vdW-DF3-opt1 gives LaCu₃Si (space group P4mm) a cell volume of 84.10 Å³ and a number of atoms in the cell of 5.